Simulation summary

tetragonal HgPd6Fe (space group P4/mmm, No. 123)
functional: PET-OMat-S (machine-learned potential)
conventional cell volume (8 atoms): 125.2 Å³
volume per atom: 15.65 Å³

GeSi3 (space group I-42d)
functional: SCAN
conventional cell volume: 330.4 Å³
number of formula units Z: 4
volume per atom: 20.65 Å³